crystal	symmetry	case	method	remark	result
beta-Mg2SiO4	-	v_Mg, site 4a at 0 0 0, in the growth that favours it most	r2SCAN with HSE06 band edges	further charges may be stable	defect formation energy E^f for a mid-gap Fermi level 0.63 eV
Tl2SiS3	P-1, no. 2	Pb_Tl, site 2i at 0.31 0.26 0.61	DFT-HSE06	-	(+/0) thermodynamic transition level above the valence band edge 2.30 eV; (+/0) thermodynamic transition level below the conduction band edge 0.34 eV; (0/-) thermodynamic transition level above the valence band edge 2.36 eV; (0/-) thermodynamic transition level below the conduction band edge 0.28 eV
PuSrKF6	P-31c, no. 163	K 2p core electrons, reference: potassium, in space group 229	DFT-r2SCAN	-	binding energy relative to the valence band maximum 294.52 eV; core-level shift (CLS) -0.08 eV; initial-state shift -2.28 eV; screening contribution to the core-level shift 2.21 eV
AgAlTe2	Pmn21	-	r2SCAN+rVV10	-	average phonon frequency of the Ag atoms 80 cm-1; average phonon frequency of the Al atoms 266 cm-1; average phonon frequency of the Te atoms 106 cm-1
K2HI	Pnma, no. 62	-	r2SCAN+rVV10	-	root-mean-square displacement of K along one axis at 298 K 0.177 angstrom; root-mean-square displacement of H along one axis at 298 K 0.210 angstrom; root-mean-square displacement of I along one axis at 298 K 0.171 angstrom
Ir8Fe3	C2/m, no. 12	-	DFT-r2SCAN	-	enthalpy of formation -0.07 eV per atom
Fe4VSc	F-43m, no. 216	-	DFT-r2SCAN	-	reflectance (λ = 450 nm) 55 %; reflectance (λ = 550 nm) 60 %; reflectance (λ = 633 nm) 65 %; reflectance (λ = 650 nm) 67 %
Fe4MnCuO8	F-43m, no. 216	-	DFT-r2SCAN	-	mean-field ordering temperature 594 K; Weiss temperature θW -649 K; magnon bandwidth W 141 meV